DFT results

1. vertical MoSTe/PdSe2 heterostructure of monolayers: r²SCAN+rVV10 with HSE06 band edges (remark: this method failed a lab check: barrier for holes) VBO (PdSe2 relative to MoSTe) -1.11 eV
2. BeO [P42/mnm], ε_biax = +2.4% in the (100) plane, all other strains zero: rSCAN calculated VBM–CBM gap 7.57 eV; vs measured: unstrained BeO (wurtzite, P63mc): band gap = 10.5 eV (approximate value)
3. IrSc2Si2 [C2/m]: r2SCAN imaginary part of the interband dielectric function at 0.5 eV 41, imaginary part of the interband dielectric function at 0.75 eV 28, imaginary part of the interband dielectric function at 1 eV 23, imaginary part of the interband dielectric function at 1.25 eV 18, imaginary part of the interband dielectric function at 1.5 eV 21, imaginary part of the interband dielectric function at 2 eV 16
4. HfTi4Rh [C2/m]: r2SCAN magnetic moment per atom 0.00 μB/atom
5. Fe3ZrSi2 [Pmmn]: r2SCAN volume 13.7 Å³ per atom
6. Y3RhGe3 [C2/m]: r2SCAN C44 70.1 GPa, C55 46.0 GPa, C66 68.0 GPa, C15 -6.1 GPa, C25 1.7 GPa, C35 1.2 GPa
7. α-Ti3AlC2(0001)/rhombohedral LaAlO3(0001) stack: r²SCAN+rVV10 closest atomic contact across the interface 1.96 Å, potential step due to the interface dipole 2.04 eV
8. Bi4Pt [C2/c]: r²SCAN+rVV10 N(E_F) with SOC 0.39 per eV per atom